Calculated properties

| compound | symmetry | functional | result |
|---|---|---|---|
| Pd8 Zr1 | I4/mmm, #139 | GFN1-xTB (tight binding) | unit-cell volume (Z = 2) 298.5 Å³; volume per atom 16.58 Å³ |
| Ge2 K1 Pd1 | R-3m, #166 | r²SCAN+rVV10 | unit-cell volume (hexagonal axes) 283.8 Å³; number of formula units Z 3 |
| C12H24N2Se2 | P-1, #2 | SevenNet-l3i5+D3(BJ) (machine-learned potential) | unit-cell volume 349.5 Å³; number of formula units Z 1; volume per atom 8.739 Å³ |
| Ga5Rh3GeO14 | R3 | r²SCAN | unit-cell volume (hexagonal axes, 69 atoms) 742.4 Å³ |
| In3 Na3 S4 Se2 | C2/m, #12 | SOGGA11 | unit-cell volume 556.1 Å³; number of formula units Z 2; volume per atom 23.17 Å³ |
| Al6 Ni1 | R-3m, #166 | EAM (force field) | unit-cell volume (hexagonal axes) 333.9 Å³; number of formula units Z 3 |
| Ag8Ge | I4/mmm | HSE12 | unit-cell volume (18 atoms) 318.0 Å³ |
| Br6 La1 Rb1 Sn1 | P312, #149 | r²SCAN | unit-cell volume 376.5 Å³; number of atoms in the cell 9 |
| Ba2NiF6 | I4/mmm | r²SCAN+U | unit-cell volume (18 atoms) 268.2 Å³ |
| In3 Pd2 Y1 | P6/mmm, #191 | GGA-PBEsol | unit-cell volume (Z = 1) 124.4 Å³ |
| Fe2 Nb1 Ta4 Ti1 | P4/mmm, #123 | MACE-MPA-0 (machine-learned potential) | unit-cell volume 129.7 Å³; number of formula units Z 1; volume per atom 16.22 Å³ |
| Ac1 C2 Pa1 | R-3m, #166 | r²SCAN | unit-cell volume (hexagonal axes, 12 atoms) 231.8 Å³ |